Simulation summary

RbLiPbCl4 in P21/m was studied in r²SCAN+rVV10, where its Vzz at the Rb nucleus equals -2.75 ×10²¹ V/m², its η of the EFG at Rb equals 0.18, its Rb quadrupolar coupling constant CQ (absolute value) equals 8.88 MHz, its highest NQR transition frequency for Rb equals 4.46 MHz, its Vzz at the Li nucleus equals -0.029 ×10²¹ V/m² and its η of the EFG at Li equals 0.25.
Within r²SCAN with HSE06 band edges, V(S) in Mg5SeS4 in I4/mmm (reduced coordinates (0, 0, 0.1), position 4e) (remark: further charges may be stable) is found to have a number of unpaired electrons in the +2 charge state of 0.00, a number of unpaired electrons in the +1 charge state of 1 and a number of unpaired electrons in the 0 charge state of 0.00.
Rh4Ni in I4/m (under 10 GPa) was studied in DFT-r2SCAN, where its lowest ω_opt(Γ) (< 0 if imaginary) equals 166.8 1/cm.
Within DFT-r2SCAN, the ZrReSi(001) surface in P4/nmm is found to have a work function φ of 3.21 eV.
RhIn2Sn in Cmcm was studied in DFT-r2SCAN, where its g(EF) equals 0.33 per eV per atom.
Within r²SCAN+rVV10, C7H6N6O2 in P-1 is found to have an elastic tensor component C44 of 3.4 GPa, an elastic tensor component C55 of 7.0 GPa, an elastic tensor component C66 of 14.5 GPa, an elastic tensor component C14 of 0.2 GPa, an elastic tensor component C15 of -0.2 GPa and an elastic tensor component C16 of 14.7 GPa.
Within DFT-r2SCAN, Hf2TiNi4Si4 in Immm (remark: metallic, and in good metals electrons carry most of the heat) is found to have a Pugh's ratio B/G of 1.58, a longitudinal sound velocity of 6.40 km s⁻¹, a transverse sound velocity of 3.75 km s⁻¹, an average sound speed v_avg of 4.16 km s⁻¹, a Debye temperature θD of 519 K and a minimum lattice contribution to the thermal conductivity of 1.4 W/m·K.
Within PBEsol+DMFT, BaRh2Zn in R-3m is found to have a max. long-lived d moment (PM state) of 0.111 μ_B, a largest unscreened (instantaneous) d-shell local moment of 1.100 μ_B and a mass enhancement factor of 1.234.
VNb in Cmmm was studied in MS-B86bl, where its cell volume per atom equals 15.7 Å³/atom.
Within DFT-r2SCAN, Cu2ZnO4 in I4_1/amd is found to have a dominant Raman mode frequency of 670 1/cm, an area % of the strongest Raman peak of 78, an absolute Raman scattering efficiency of the strongest line of 9100 ×10⁻⁹ per cm per sr, a Raman efficiency (total) of 12000 ×10⁻⁹ per cm per sr and an average high-frequency dielectric constant ε∞ of 7.57.
Tl2O2ClI in Pmm2 (+3.6% biaxial strain in the (001) plane) was studied in rVV10, where its cell volume per atom equals 24.9 Å³/atom.
C(O) in gamma-bismuth triborate in P2_1/c (reduced coordinates (0.23, 0.58, 0.94), position 4e) was studied in r²SCAN with HSE06 band edges, where its number of unpaired electrons in the +4 charge state equals 0.00, its number of unpaired electrons in the +3 charge state equals 1, its number of unpaired electrons in the +2 charge state equals 0.00, its number of unpaired electrons in the -1 charge state equals 1 and its number of unpaired electrons in the -2 charge state equals 0.00.
V(Sc)^0 in ScCr2AlO6 in R3 (40-site supercell) was studied in DFT-r2SCAN, where its mean radial shift ⟨Δr⟩ of the defect's first neighbours (negative if inward) equals 0.100 Å and its largest atomic shift in the host crystal equals 0.177 Å.
LaYCuAg in F-43m was studied in DFT-r2SCAN, where its PDOS(EF) of lanthanum 5d orbitals per eV per atom of La equals 0.87, its PDOS(EF) of lanthanum 4f orbitals per eV per atom of La equals 0.11, its PDOS(EF) of yttrium 4d orbitals per eV per atom of Y equals 0.84, its PDOS(EF) of copper 3d orbitals per eV per atom of Cu equals 0.096 and its PDOS(EF) of silver 4d orbitals per eV per atom of Ag equals 0.064.
B vacancy in β-B2O3 in Cmc21 (in the growth that favours it most) was studied in r²SCAN with HSE06 band edges, where its ΔEf(q = -3) with the Fermi energy at the VBM equals 15.63 eV.
Within DFT-HSE06, the Cu2CdSiS2Te2(110) surface in Fmm2 (t_film = 14.4 Å) is found to have a calculated minimum vertical band gap of 1.699 eV.